BNbO4 (F-43m) | GGA-PBEsol | volume of the conventional unit cell 438.4 Å³ | number of atoms in the cell 24